First-principles data

Ti2Ta3V3O16 in P-1 | r2SCAN | lowest optical vibration at Γ: -137 cm⁻¹
NiSiO3 in R-3 | r2SCAN+U | lowest optical vibration at Γ: 205 cm⁻¹